DFT results

We ran AMSET without the carriers' screening of phonons (r²SCAN's bands fitted to HSE06's, with spin-orbit coupling) on Ba₂CeCd₂As₄ (No. 166) (temperature: 600, bands: hse06, carriers: holes, doping: 19) and found that its Seebeck coefficient with 10¹⁹ holes per cm³ at 600 K by AMSET is 297 μV/K, its peak power factor with holes at 600 K by AMSET is 4.8 μW/(cm K²), its peak power factor with holes at 600 K by AMSET along the best axis is 6.8 μW/(cm K²), its ratio of the best axis's peak power factor with holes at 600 K by AMSET to the worst axis's at that doping is 6.6 and its peak figure of merit with holes at 600 K for an assumed lattice is 0.22.

We ran AMSET without the carriers' screening of phonons (r²SCAN's bands fitted to HSE06's, with spin-orbit coupling) on In₄Ga₃N₇ (No. 144) (temperature: 600, bands: hse06, carriers: holes, doping: 19) and found that its Seebeck coefficient with 10¹⁹ holes per cm³ at 600 K by AMSET is 480 μV/K, its peak power factor with holes at 600 K by AMSET is 19.9 μW/(cm K²), its peak power factor with holes at 600 K by AMSET along the best axis is 22.4 μW/(cm K²), its ratio of the best axis's peak power factor with holes at 600 K by AMSET to the worst axis's at that doping is 1.2 and its peak figure of merit with holes at 600 K for an assumed lattice is 0.85.

When CdTe₂ (No. 61) (temperature: 600, bands: hse06, carriers: holes, doping: 19) is calculated with AMSET without the carriers' screening of phonons (r²SCAN's bands fitted to HSE06's, with spin-orbit coupling), the Seebeck coefficient with 10¹⁹ holes per cm³ at 600 K by AMSET is 439 μV/K, the peak power factor with holes at 600 K by AMSET is 20.3 μW/(cm K²), the peak power factor with holes at 600 K by AMSET along the best axis is 22.1 μW/(cm K²), the ratio of the best axis's peak power factor with holes at 600 K by AMSET to the worst axis's at that doping is 1.2 and the peak figure of merit with holes at 600 K for an assumed lattice is 0.77.

We ran AMSET without the carriers' screening of phonons (r²SCAN's bands fitted to HSE06's, with spin-orbit coupling) on NaCu2AsSe4 (I-42m) (temperature: 600, bands: hse06, carriers: holes, doping: 19) and found that its Seebeck coefficient with 10¹⁹ holes per cm³ at 600 K by AMSET is 458 μV/K, its peak power factor with holes at 600 K by AMSET is 18.0 μW/(cm K²), its peak power factor with holes at 600 K by AMSET along the best axis is 18.3 μW/(cm K²), its ratio of the best axis's peak power factor with holes at 600 K by AMSET to the worst axis's at that doping is 1.0 and its peak figure of merit with holes at 600 K for an assumed lattice is 0.76.